| Crystal | Symmetry | System | Functional | Remark | Result |
|---|---|---|---|---|---|
| HfB2 on GaSb(001) | - | - | r2SCAN with HSE06 band edges | this method failed a lab check: a barrier's change between two contacts on one III–V crystal; this method failed a lab check: a barrier's change between two nitrides or other such compounds on Si or Ge | Schottky barrier to the conduction band 0.50 eV; Schottky barrier to the valence band 0.04 eV |
| a-In2O3 | - | Cl-on-O substitution, site-averaged, E_F − E_VBM = 0, reservoirs: Cl2 molecules and O2 molecules | r²SCAN | the same calculation in HSE06 failed its lab check; a learned potential made the glass | E_f (q = +1) 0.43 eV |
| Pd5SnSb | P4/mmm | - | r²SCAN | - | elastic shear modulus 39.5 GPa; Young's modulus of elasticity 109 GPa; Poisson ratio (ν) 0.38; ρ 10.6 g/cm^3; inverse volume compressibility 150 GPa; universal elastic anisotropy index 0.97 |
| Tb2Co3Ge5 | Ibam, No. 72 | - | r²SCAN | - | elastic shear modulus 37 GPa; Young's modulus of elasticity 101 GPa |
| Zn3MnSe4 | I-42m | at 300 K | r²SCAN | - | frequency at 50% cumulative lattice thermal conductivity for 100 nm grains 59 cm^-1; frequency at 90% cumulative lattice thermal conductivity for 100 nm grains 124 cm^-1 |
| GaSn4Te5 | Immm, No. 71 | - | r2SCAN+rVV10 | - | Im ε_inter at ħω = 0.5 eV 10; Im ε_inter at ħω = 0.75 eV 2.4; Im ε_inter at ħω = 1 eV 4.9; Im ε_inter at ħω = 1.25 eV 24; Im ε_inter at ħω = 1.5 eV 56; Im ε_inter at ħω = 2 eV 45 |
| KHg2InSe4 | I222 | - | r2SCAN+rVV10 | - | average Bader charge of K 0.84 e; average Bader charge of Hg 0.37 e; average Bader charge of In 1.13 e; average Bader charge of Se -0.68 e |
| P4/nmm LaOCl(001) on P21/c Ca3WO6(001) | - | - | r2SCAN+rVV10 | - | W_sep 0.669 J/m2; shortest interatomic distance across the interface 2.67 Å; dipole potential step across the interface 1.30 eV |
| Ra5Pb2Te4 | R-3m, No. 166 | - | optB86b-vdW | - | net magnetic moment μ 0.00 μB/atom |
| cesium sodium iron chloride double perovskite | Fm-3m, No. 225 | strained +0.75% in shear between [001] and [110] | HSE06 | - | wavenumber of the lowest-lying optical phonon at the Brillouin zone centre (negative if imaginary) 47.19 cm^-1 |
| W(110) on ThO2(110) (fluorite structure) | - | - | r2SCAN+rVV10 with HSE06 band edges | - | Schottky barrier to the conduction band 2.15 eV |
| Sr4Ir6O19 | I23 | - | r²SCAN | - | average phonon frequency ⟨ω⟩ 343 cm^-1; Debye temp. (from avg. phonon frequency) 658 K; largest phonon band gap 38 cm^-1; ZPE 63.8 meV atom⁻¹; specific heat c_v at 298 K 0.310 kJ/(kg K) |